DFT results

| Formula | Space group | Method | Result |
|---|---|---|---|
| Mg2AuGa | P4/mmm | r²SCAN | energy above hull 35 meV/atom; cohesive energy 2.79 eV/atom; states at Fermi level 0.29 per eV per atom; unenhanced Sommerfeld coefficient 2.76 mJ/(mol K²); density 7.29 g/cm³; formation energy with spin-orbit coupling -0.377 eV/atom |
| Dy3NpO8 | I4/mmm | r2SCAN, harmonic, at constant volume | harmonic heat capacity at 298 K by r2SCAN 238 J/(mol K) |
| Ca2Bi | I4/mmm | r2SCAN+rVV10 | specific heat at 300 K 0.257 J/(g K); electrons part of heat capacity 0.3 J/(mol K) |
| LaRh4Bi | F-43m | r²SCAN | energy above hull 101 meV/atom; cohesive energy 5.02 eV/atom; states at Fermi level 0.48 per eV per atom; unenhanced Sommerfeld coefficient 6.78 mJ/(mol K²); density 11.46 g/cm³; formation energy with spin-orbit coupling -0.318 eV/atom |